compound & symmetry & method & result \\
\hline
Co1 Fe4 Ir1 Si2 & P$\bar{4}$m2 & DFT (r2SCAN) & lattice constant a 4.003 Å; c-axis length 5.737 Å; calculated density 9.584 g cm⁻³; mean nearest-neighbour (NN) spacing 2.436 Å \\
Mg7Sn & Fm-3m & DFT (r2SCAN) & lattice constant a 8.958 Å; calculated density 2.669 g cm⁻³; mean nearest-neighbour (NN) spacing 3.167 Å; min. Mg–1NN distance 3.167 Å; longest Mg–X distance (X = first-shell neighbor) 3.167 Å \\